Within DFT-r2SCAN, RhPd2Bi [P4/mmm] is found to have an energy of formation of -0.1 eV per atom. BaSO4 [Pnma] was studied in AM05 (remark: from a calculation that gave no moduli), where its elastic constant C11 equals 86.4 GPa, its elastic constant C12 equals 41.3 GPa, its elastic constant C13 equals 35.2 GPa, its elastic constant C33 equals 96.0 GPa, its elastic constant C44 equals -2.0 GPa and its elastic constant C66 equals 17.4 GPa. CaAuF4 [I4/mcm] was studied in DFT-r2SCAN, where its electron mass (along c) equals 19 m_e. Mn2TiTe4 [C2/m] was studied in DFT-r2SCAN (remark: metallic, and in good metals electrons carry most of the heat), where its bulk over shear modulus equals 2.02, its longitudinal sound speed equals 3.70 km/s, its transverse sound speed equals 2.02 km/s, its mean sound speed equals 2.25 km/s, its Debye temperature equals 226 K and its minimum lattice thermal conductivity equals 0.49 W/(m K).